First-principles data

compound  space group  method  result
C2GeInMo4  P-6m2  PBEsol  elastic constant C33 330.7 GPa; elastic constant C44 108.6 GPa; Poisson's ratio (Hill average) 0.301; longitudinal speed of sound in a polycrystal 6.100 km/s; transverse speed of sound in a polycrystal 3.255 km/s; elastic Debye temperature 452.4 K
C4MoSiV2  P3m1  PBEsol  elastic constant C33 347.2 GPa; elastic constant C44 44.36 GPa; Poisson's ratio (Hill average) 0.375; longitudinal speed of sound in a polycrystal 7.688 km/s; transverse speed of sound in a polycrystal 3.438 km/s; elastic Debye temperature 514.3 K
AlIn2La6  P-62m  PBEsol  elastic constant C33 51.14 GPa; elastic constant C44 19.83 GPa; Poisson's ratio (Hill average) 0.383; longitudinal speed of sound in a polycrystal 3.026 km/s; transverse speed of sound in a polycrystal 1.319 km/s; elastic Debye temperature 140.5 K
Rb4NaH5  R-3m  PBEsol  elastic constant C33 27.09 GPa; elastic constant C44 11.36 GPa; Poisson's ratio (Hill average) 0.266; longitudinal speed of sound in a polycrystal 2.992 km/s; transverse speed of sound in a polycrystal 1.689 km/s; elastic Debye temperature 195.7 K
As3Ir  Im-3  r2SCAN  elastic constant C33 285 GPa; elastic constant C44 91.9 GPa; elastic constant C66 91.9 GPa
gamma-Ge3N4  Fd-3m  HSEsol  elastic constant C33 439 GPa; elastic constant C44 254 GPa; elastic constant C66 254 GPa
SrYZn  P4/nmm  PBEsol  elastic constant C33 50.22 GPa; elastic constant C44 13.81 GPa; Drude plasma energy (mean over directions) 2.117 eV; Drude plasma energy (in the basal plane) 2.410 eV; Drude plasma energy (along c) 1.354 eV; resistivity times mean free path, ρλ (mean over directions) 24.06 10⁻¹⁶ Ω m²
Al2CuYZn  I4mm  HSE06  elastic constant C33 132.2 GPa; elastic constant C44 56.16 GPa; Poisson's ratio (Hill average) 0.257; longitudinal speed of sound in a polycrystal 5.597 km/s; transverse speed of sound in a polycrystal 3.200 km/s; elastic Debye temperature 404.5 K